Computed values

- CuBi2 (C2/m): r2SCAN+rVV10 field gradient Vzz (Cu) -1.46 ×10²¹ V/m², field gradient's asymmetry (Cu) 0.31, quadrupole coupling size (Cu) 7.74 MHz, highest NQR line (Cu) 3.93 MHz
- Sn₄AsSe₇ (Cm): r2SCAN+rVV10 field gradient Vzz (As) -7.18 ×10²¹ V/m², field gradient's asymmetry (As) 0.37, quadrupole coupling size (As) 54.0 MHz, highest NQR line (As) 27.6 MHz